Computed values

orthorhombic Sr3CoNbO7 (space group Aea2)
functional: HSE06 (on a learned potential's structures, which DFT didn't relax again where its forces were small, with any size correction from that potential's own relaxations, and in HSE06's lattice)
remark: here with no correction for the supercell's size
O vacancy migration barrier along the lowest-energy path (HSE06): 0.65 eV